Simulation summary

trigonal LiLa12Ag3Ge4S28 (P3), (10-11) face by r²SCAN (remark: may be polar) -> surface energy σ 0.7 J/m2
AgCd4O4 (I4/m), (001) surface by GGA-PBEsol -> surface energy σ 0.3 J/m2
tetragonal TlLa4Te3 (I4/mmm), (1 0 0) face by r2SCAN+rVV10 -> surface energy σ 0.7 J/m2
cubic SnPo (Fm-3m), (3 3 1) face by r2SCAN+rVV10 -> surface energy σ 0.4 J/m2
tetragonal Sr5Co2N4 (P4/ncc), (0 0 1) face, outermost layer 4 Sr, subsurface 4 N by r²SCAN (remark: The ionisation energy lies outside the usual range, so it may be wrong) -> surface energy σ 0.6 J/m2
Ag2In2Te3S (C2), (001) surface by r2SCAN+rVV10 -> surface energy σ 0.4 J/m2
Ca4Ta2O9 (P21/c), (10-3) surface, ending in Ca2Ta2O5 over O by r²SCAN -> surface energy σ 1.1 J/m2
rhombohedral Cs2InBiI6 (R-3), (10-10) face, thickness t = 5.1 Å by r2SCAN+D3(BJ) -> surface energy σ 0.2 J/m2
rhombohedral Ca2NBr (R-3m), (10-14) face, outermost layer Ca, subsurface NBr by r²SCAN -> surface energy σ 0.5 J/m2
rhombohedral Ir3Zn2 (R-3m), (10-11) face, thickness t = 9.4 Å by LDA (remark: doubtful: it includes the strain energy of another functional's geometry) -> surface energy σ 2.6 J/m2
Gd2GaHf3N3 (Cmcm), (130) surface by r²SCAN -> surface energy σ 1.5 J/m2
rhombohedral ScRh(BO3)2 (R-3), (10-14) face by r²SCAN -> surface energy σ 1.2 J/m2